First-principles data

Task: estimate the HSE06 result for BiCdAsBr2 [P3m1].
Answer: calculated E<sub>gap</sub> 1.19 eV

Task: estimate the r2SCAN+rVV10 result for C18 Ni3 Sr4 [P-3m1].
Answer: calculated E<sub>gap</sub> 0.00 eV

Q: What does HSE06 give for O6 Sr2 Ta1 W1 [I4/m]?
A: The calculated E<sub>gap</sub> is 0.56 eV.

Task: estimate the HSE06 result for vanadium dioxyfluoride (VO<sub>2</sub>F) [Cc].
Answer: calculated E<sub>gap</sub> 3.49 eV

Q: What does LDA give for Mo1 N4 Zr3 [P-6m2] (at the lattice parameters of HfZr<sub>3</sub>N<sub>4</sub>)?
A: The calculated E<sub>gap</sub> is 0.00 eV.

Q: What does rev-vdW-DF2 give for Sb2TeSe2 [Cm]?
A: The calculated E<sub>gap</sub> is 0.00 eV.

Task: estimate the HSE06@PBE result for GaAlN2 [P3m1] (+2% biaxial strain in the (11-20) plane, other dimensions held).
Answer: calculated E<sub>gap</sub> 3.75 eV

Q: What does HSE06 give for As2 K2 O1 Y2 [I4/mmm]?
A: The calculated E<sub>gap</sub> is 0.54 eV.

Task: estimate the HSE06 result for anti-K2NiF4-type Sr<sub>4</sub>P<sub>2</sub>O.
Answer: calculated E<sub>gap</sub> 1.92 eV

Q: What does HSE06 give for Cd2 O3 Rb2 [P2<sub>1</sub>/c]?
A: The calculated E<sub>gap</sub> is 1.95 eV.

Task: estimate the HSE06 result for Sc2O2S [P63/mmc].
Answer: calculated E<sub>gap</sub> 3.22 eV

Task: estimate the optB86b-vdW result for Br1 Cl3 Ge2 [P3m1].
Answer: calculated E<sub>gap</sub> 2.43 eV

Task: estimate the WC result for m-hafnium oxide.
Answer: calculated E<sub>gap</sub> 3.91 eV
In experiments on it, the band gap is 5.7 eV (monoclinic).

Q: What does r2SCAN+rVV10 give for BaAcTeF3 [P4/nmm]?
A: The calculated E<sub>gap</sub> is 1.61 eV.

Q: What does GGA-PBEsol give for the (111) surface of CuRu3 [Pm-3m] (8.6 Å film)?
A: The calculated E<sub>gap</sub> is 0.00 eV.

Task: estimate the r2SCAN+rVV10 result for Ag3 Bi2 Li1 Na2 [P6/mmm].
Answer: calculated E<sub>gap</sub> 0.00 eV